According to PET-OMAD-S (machine-learned potential), InAl3P2SbAs [Cm] has a volume of the conventional unit cell of 387.1 Å³, a number of formula units Z of 2 and a volume per atom of 24.19 Å³. According to DFT (r2SCAN), tetragonal SnO has a volume of the conventional unit cell (Z = 2) of 71.88 Å³ and a volume per atom of 17.97 Å³. At the r²SCAN+rVV10 level, RbUTiTe5 [No. 51] shows a volume of the conventional unit cell of 523.8 Å³ and a number of formula units Z of 2. According to DFT (r2SCAN), CaAgAs [No. 109] has a volume of the conventional unit cell of 281.1 Å³, a number of formula units Z of 4 and a volume per atom of 23.42 Å³.